Calculated properties

crystal	space group	system	theory	average lattice thermal conductivity at 300 K from the Boltzmann transport equation (HSE06) [W m⁻¹ K⁻¹]	phonon thermal conductivity κ<sub>ph</sub> in the direction where it is lowest, from the Boltzmann equation with HSE06 at 300 K [W m⁻¹ K⁻¹]	κ<sub>L</sub>,max/κ<sub>L</sub>,min at 300 K (HSE06, BTE)	mean relative phonon linewidth at 300 K (BTE, HSE06) [%]	fractional contribution of the wave-like channel to κ<sub>ph</sub> at T = 300 K (BTE, HSE06 force constants) [%]	isotropically averaged κ<sub>ph</sub> for 20 nm grains at 300 K at the HSE06 level [W m⁻¹ K⁻¹]
ZnAl<sub>2</sub>SnN<sub>4</sub>	P-42m, #111	temperature: 300, grain: 20	Boltzmann equation in the hybrid HSE06	76.64	63.70	1.30	0.47	0.18	11.3